Calculations on In3GaTeSe2S (P2/m) with r2SCAN+D3(BJ) yield an average volume per atom of 29 Å3/atom.